| Compound | Symmetry | Theory | Result | measured |
|---|---|---|---|---|
| L12 ScRh3 | - | r2SCAN | shear modulus μ 91.9 GPa; elastic modulus 240 GPa; Poisson ratio 0.31; crystallographic density D_x 9.93 g/cm³; bulk modulus (K) 205 GPa; universal elastic anisotropy index 0.91 | - |
| Zn3In2F8 | R-3m | r2SCAN | shear modulus μ 8 GPa; elastic modulus 21 GPa | - |
| sodium hafnate | C2/m | r2SCAN | shear modulus μ 62 GPa; elastic modulus 153 GPa | - |
| AuAsTe | P-1 | r2SCAN+rVV10 | shear modulus μ 12.9 GPa; elastic modulus 34.4 GPa; Poisson ratio 0.34; crystallographic density D_x 8.67 g/cm³; bulk modulus (K) 25.1 GPa; universal elastic anisotropy index 7.1 | - |
| La2ZnNiO6 | R-3 | r2SCAN | shear modulus μ 61 GPa; elastic modulus 164 GPa | - |
| cadmium diarsenide | I4122 | r2SCAN+rVV10 | shear modulus μ 22 GPa; elastic modulus 57 GPa | - |
| Co(C4H6N8)(N3)2 | P-1 | r2SCAN+rVV10 | shear modulus μ 14.4 GPa; elastic modulus 36.9 GPa; Poisson ratio 0.28; crystallographic density D_x 2.07 g/cm³; bulk modulus (K) 23.7 GPa; universal elastic anisotropy index 7.4 | - |
| SrRhPtGe2 | P4/nmm | r2SCAN | shear modulus μ 48.2 GPa; elastic modulus 127 GPa; Poisson ratio 0.31; crystallographic density D_x 9.20 g/cm³; bulk modulus (K) 114 GPa; universal elastic anisotropy index 0.17 | - |
| KOH·H2O | P21/c | r2SCAN | shear modulus μ 12.2 GPa; elastic modulus 32.1 GPa; Poisson ratio 0.31; crystallographic density D_x 2.00 g/cm³; bulk modulus (K) 28.0 GPa; universal elastic anisotropy index 1.4 | - |
| Ca3YPd8 | R3m | r2SCAN | shear modulus μ 39.7 GPa; elastic modulus 106 GPa; Poisson ratio 0.34; crystallographic density D_x 7.82 g/cm³; bulk modulus (K) 110 GPa; universal elastic anisotropy index 0.38 | - |
| CuBe2O2F | R-3m | r2SCAN+U | shear modulus μ 92 GPa; elastic modulus 233 GPa | - |
| Sr3LaMn2Ti2O12 | P1 | r2SCAN+U | shear modulus μ 95.0 GPa; elastic modulus 242 GPa; Poisson ratio 0.27; crystallographic density D_x 5.65 g/cm³; bulk modulus (K) 176 GPa; universal elastic anisotropy index 0.11 | - |
| SrAs | P-62m | r2SCAN+rVV10 | shear modulus μ 27.2 GPa; elastic modulus 67.8 GPa; Poisson ratio 0.25; crystallographic density D_x 4.42 g/cm³; bulk modulus (K) 44.7 GPa; universal elastic anisotropy index 0.07 | - |
| Cr3S4 | I41/amd | r2SCAN | shear modulus μ 28 GPa; elastic modulus 75 GPa | - |
| SrCaGa2Si2 | P63/mmc | r2SCAN | shear modulus μ 43.9 GPa; elastic modulus 105 GPa; Poisson ratio 0.19; crystallographic density D_x 3.95 g/cm³; bulk modulus (K) 52.9 GPa; universal elastic anisotropy index 0.43 | - |
| SrCrTi(PO4)3 | R3c | r2SCAN+U | shear modulus μ 58.5 GPa; elastic modulus 153 GPa; Poisson ratio 0.31; crystallographic density D_x 3.35 g/cm³; bulk modulus (K) 135 GPa; universal elastic anisotropy index 0.36 | - |
| thorium monoantimonide | Pm-3m | r2SCAN+rVV10 | shear modulus μ 41.7 GPa; elastic modulus 108 GPa; Poisson ratio 0.29; crystallographic density D_x 10.2 g/cm³; bulk modulus (K) 84.8 GPa; universal elastic anisotropy index 0.31 | bulk modulus 99 GPa (8-coordinate, high-pressure phase) |
| Sr3Al2MoO9 | P-3m1 | r2SCAN | shear modulus μ 108 GPa; elastic modulus 269 GPa; Poisson ratio 0.24; crystallographic density D_x 5.44 g/cm³; bulk modulus (K) 175 GPa; universal elastic anisotropy index 0.51 | - |
| ThRh4B4 | P42/nmc | r2SCAN | shear modulus μ 98.8 GPa; elastic modulus 262 GPa; Poisson ratio 0.32; crystallographic density D_x 10.5 g/cm³; bulk modulus (K) 249 GPa; universal elastic anisotropy index 0.59 | - |
| MnAl3 | Cmcm | r2SCAN | shear modulus μ 58 GPa; elastic modulus 145 GPa | - |
| VMnCoSi | F-43m | r2SCAN | shear modulus μ 124 GPa; elastic modulus 314 GPa; Poisson ratio 0.27; crystallographic density D_x 7.21 g/cm³; bulk modulus (K) 227 GPa; universal elastic anisotropy index 0.45 | - |
| LaPd2PtP | P4/nmm | r2SCAN | shear modulus μ 49.8 GPa; elastic modulus 133 GPa; Poisson ratio 0.34; crystallographic density D_x 10.3 g/cm³; bulk modulus (K) 137 GPa; universal elastic anisotropy index 0.08 | - |
| ZrNi3Be2 | Cmmm | LDA | shear modulus μ 78 GPa; elastic modulus 206 GPa | - |
| schafarzikite-type MnSb2O4 | - | r2SCAN+U | shear modulus μ 17.3 GPa; elastic modulus 46.2 GPa; Poisson ratio 0.34; crystallographic density D_x 5.22 g/cm³; bulk modulus (K) 46.9 GPa; universal elastic anisotropy index 4.9 | density 5.31 g/cm³ (Pb3O4 type, X-ray density) |
| La2CoZn4 | P4/nmm | r2SCAN | shear modulus μ 25 GPa; elastic modulus 68 GPa | - |
| W2Mn3Si | R-3m | r2SCAN | shear modulus μ 158 GPa; elastic modulus 392 GPa; Poisson ratio 0.24; crystallographic density D_x 12.2 g/cm³; bulk modulus (K) 252 GPa; universal elastic anisotropy index 0.06 | - |
| Zr9Co7In14 | Fm-3m | r2SCAN | shear modulus μ 55.1 GPa; elastic modulus 141 GPa; Poisson ratio 0.28; crystallographic density D_x 8.06 g/cm³; bulk modulus (K) 107 GPa; universal elastic anisotropy index 0.01 | - |
| η-Nb3Fe3N | Fd-3m | r2SCAN | shear modulus μ 116 GPa; elastic modulus 295 GPa; Poisson ratio 0.27; crystallographic density D_x 8.16 g/cm³; bulk modulus (K) 217 GPa; universal elastic anisotropy index 0.04 | - |
| Mn4FeCo3 | Immm | r2SCAN | shear modulus μ 93.5 GPa; elastic modulus 232 GPa; Poisson ratio 0.24; crystallographic density D_x 7.76 g/cm³; bulk modulus (K) 150 GPa; universal elastic anisotropy index 0.80 | - |
| ZrMnSi | Pnma | r2SCAN | shear modulus μ 99 GPa; elastic modulus 237 GPa | - |
| Y4PSe3 | Cmmm | r2SCAN | shear modulus μ 48.7 GPa; elastic modulus 122 GPa; Poisson ratio 0.25; crystallographic density D_x 5.45 g/cm³; bulk modulus (K) 81.8 GPa; universal elastic anisotropy index 1.1 | - |
| Y4AlN3 | P63/mmc | r2SCAN | shear modulus μ 83 GPa; elastic modulus 202 GPa | - |